Computed values

H_i in Bi2CaO4 [C2/m] (at the allowed chemical potentials that minimize its formation energy) was studied in r2SCAN with HSE06 band edges (remark: further charges may be stable), where its E_f(q = +1, EF = E_VBM) equals -1.55 eV, its E_f(q = 0, EF = E_VBM) equals 1.15 eV and its E_f(q = -1, EF = E_VBM) equals 4.19 eV.

Be2SnGeP4 [I-4] was studied in r2SCAN, where its density equals 3.70 g cm⁻³, its decomposition energy (negative if stable) equals 14 meV atom⁻¹ and its E_coh equals 3.84 eV/atom.

Within r2SCAN+rVV10 with HSE06 band edges, V_As in Cd2Ge2As3P [C2] (multiplicity 4, Wyckoff letter c, fractional position 0.25, 0.26, 0.72) (remark: further charges may be stable) is found to have a number of unpaired electrons in the 0 charge state of 1 and a number of unpaired electrons in the -1 charge state of 0.00.

CaBaGe [Pnma] was studied in r2SCAN, where its calculated smallest direct gap equals 0.47 eV.